compound  space group  functional  remark  result
Cu2NbVO6  R3  GGA-PBEsol  -  unit cell volume (hexagonal axes) 311.5 Å³; number of atoms in the cell 30
orthorhombic BaBr<sub>2</sub>  -  HSE  -  unit cell volume (Z = 4) 419.2 Å³
K<sub>2</sub>NaGaAs<sub>2</sub>  Ibam  r2SCAN+rVV10  -  unit cell volume (24 atoms) 642.7 Å³
MgGeN<sub>2</sub>  P3m1  PET-OMat-S (machine-learned potential)  -  unit cell volume (4 atoms) 49.35 Å³
Zr<sub>3</sub>TaAl<sub>2</sub>C<sub>2</sub>  P3m1  GGA-PBE  -  unit cell volume 132.6 Å³; number of formula units Z 1
zinc blende CdTe  F-43m  WC  -  unit cell volume (Z = 4) 275.5 Å³
Mg8Se2Te3S3  Pm  GGA-PBE  -  unit cell volume 446.5 Å³; number of formula units Z 1
ThOTe  P4/nmm  r²SCAN  -  unit cell volume (6 atoms) 146.4 Å³
NaCuMnS<sub>2</sub>  P3m1  r²SCAN  -  unit cell volume 91.20 Å³; number of atoms in the cell 5
Ru<sub>2</sub>CoAl<sub>4</sub>  R-3m  optPBE-vdW  -  unit cell volume (hexagonal axes) 304.8 Å³; number of atoms in the cell 21
Li2CrTiO4  Pnma  r2SCAN+U  -  unit cell volume 290.9 Å³; number of formula units Z 4
AlSiSe<sub>3</sub>  R-3  r2SCAN+rVV10  -  unit cell volume (hexagonal axes) 678.3 Å³; number of atoms in the cell 30
2H-AlN  -  MEAM (force field)  -  unit cell volume (Z = 2) 41.76 Å³
Nb5C4S  R3m  GGA-PBE  -  unit cell volume (hexagonal axes) 802.8 Å³; number of atoms in the cell 60; volume per atom 13.38 Å³
LaDyNi<sub>4</sub>Ga<sub>2</sub>  P-6m2  GGA-PBEsol  -  unit cell volume 134.0 Å³; number of atoms in the cell 8
Rb<sub>2</sub>Zr<sub>3</sub>Te<sub>6</sub>  C2/m  r2SCAN+rVV10  -  unit cell volume (Z = 2) 761.9 Å³
CrFeNi<sub>3</sub>  C2/m  r²SCAN  -  unit cell volume 226.6 Å³; number of formula units Z 4; volume per atom 11.33 Å³
Cd<sub>5</sub>Zn<sub>3</sub>S<sub>7</sub>Se  P3m1  Stillinger-Weber (force field)  -  unit cell volume (16 atoms) 370.1 Å³; volume per atom 23.13 Å³
Al<sub>2</sub>O<sub>3</sub>  P6<sub>3</sub>/mmc  PET-OMat-S (machine-learned potential)  -  unit cell volume (Z = 2) 93.02 Å³
AgPbBiSe<sub>3</sub>  P2<sub>1</sub>/m  r2SCAN+rVV10  -  unit cell volume (12 atoms) 318.4 Å³
SbSeCl  R-3m  SevenNet-0+D3(BJ) (machine-learned potential)  doubtful: it relaxed to a cell whose proportions differ from the given one's by over 8%  unit cell volume (hexagonal axes, Z = 6) 499.5 Å³
NbW<sub>3</sub>O<sub>8</sub>  Cm  MACE-MPA-0 (machine-learned potential)  -  unit cell volume (24 atoms) 355.5 Å³
LiSrAs  Pnma  r²SCAN  -  unit cell volume (12 atoms) 278.4 Å³
RuAl5  P-3m1  r2SCAN+SOC  -  unit cell volume 92.24 Å³; number of formula units Z 1